crystal, space group, functional, result
CrSi₄O₁₀, "P1̄, no. 2", r2SCAN+U, stiffness matrix element C24 10.8 GPa; stiffness matrix element C25 -5.7 GPa; stiffness matrix element C26 -14.4 GPa; stiffness matrix element C34 -2.5 GPa; stiffness matrix element C35 1.1 GPa; stiffness matrix element C36 -2.1 GPa
PdSrBaSi₃, "Fmmm, no. 69", r2SCAN meta-GGA, stiffness matrix element C44 27.3 GPa; stiffness matrix element C55 46.8 GPa; stiffness matrix element C66 33.5 GPa
GaRhLa₂, "P2₁/m, no. 11", r2SCAN meta-GGA, stiffness matrix element C11 69.1 GPa; stiffness matrix element C12 38.0 GPa; stiffness matrix element C13 37.9 GPa; stiffness matrix element C22 92.4 GPa; stiffness matrix element C23 58.7 GPa; stiffness matrix element C33 91.4 GPa
RuCoAs₄, "P2/m, no. 10", r2SCAN meta-GGA, stiffness matrix element C44 79.3 GPa; stiffness matrix element C55 145 GPa; stiffness matrix element C66 140 GPa; stiffness matrix element C15 -10.8 GPa; stiffness matrix element C25 -0.5 GPa; stiffness matrix element C35 11.6 GPa
TiGa₁₀Sr₃O₂₀, "C2/m, no. 12", r2SCAN meta-GGA, stiffness matrix element C46 3.6 GPa
C10H20O2Si, P-1, r2SCAN+rVV10, stiffness matrix element C44 12.0 GPa; stiffness matrix element C55 4.4 GPa; stiffness matrix element C66 5.1 GPa; stiffness matrix element C14 -0.2 GPa; stiffness matrix element C15 2.0 GPa; stiffness matrix element C16 2.5 GPa
BiPd₂Ba₂, "Immm, no. 71", r2SCAN+rVV10, stiffness matrix element C11 88.6 GPa; stiffness matrix element C12 51.9 GPa; stiffness matrix element C13 35.8 GPa; stiffness matrix element C22 67.4 GPa; stiffness matrix element C23 32.3 GPa; stiffness matrix element C33 86.5 GPa
IrSmSb, "Pnma, no. 62", r2SCAN meta-GGA, stiffness matrix element C11 182 GPa; stiffness matrix element C12 75.7 GPa; stiffness matrix element C13 84.8 GPa; stiffness matrix element C22 213 GPa; stiffness matrix element C23 136 GPa; stiffness matrix element C33 207 GPa
half-Heusler CoMnSb, -, r2SCAN meta-GGA, stiffness matrix element C11 183 GPa; stiffness matrix element C12 62.3 GPa; stiffness matrix element C44 61.6 GPa
Cu₂AgTeS, "P2₁/m, no. 11", r2SCAN meta-GGA, stiffness matrix element C46 0.5 GPa
ZrTa3Si2, Fmm2, r2SCAN meta-GGA, stiffness matrix element C11 338 GPa; stiffness matrix element C12 131 GPa; stiffness matrix element C13 120 GPa; stiffness matrix element C22 369 GPa; stiffness matrix element C23 108 GPa; stiffness matrix element C33 372 GPa
wurtz-kesterite SnZnLi₂S₄, -, r2SCAN meta-GGA, stiffness matrix element C11 81.0 GPa; stiffness matrix element C12 24.1 GPa; stiffness matrix element C13 24.4 GPa; stiffness matrix element C22 72.8 GPa; stiffness matrix element C23 32.8 GPa; stiffness matrix element C33 62.2 GPa
PtMg₃Y, "P2₁/m, no. 11", r2SCAN meta-GGA, stiffness matrix element C46 5.5 GPa
ZrSi2, Pnma, r2SCAN meta-GGA, stiffness matrix element C11 194 GPa; stiffness matrix element C12 93.6 GPa; stiffness matrix element C13 26.2 GPa; stiffness matrix element C22 269 GPa; stiffness matrix element C23 66.8 GPa; stiffness matrix element C33 255 GPa
Hf₄Ba₅S₁₃, "I4/mmm, no. 139", r2SCAN+rVV10, stiffness matrix element C11 157 GPa; stiffness matrix element C12 34.3 GPa; stiffness matrix element C13 37.0 GPa; stiffness matrix element C33 142 GPa; stiffness matrix element C44 30.1 GPa; stiffness matrix element C66 36.4 GPa
Co₆Y₁₂Ca, "Im3̄, no. 204", r2SCAN meta-GGA, stiffness matrix element C11 68.3 GPa; stiffness matrix element C12 26.7 GPa; stiffness matrix element C44 20.9 GPa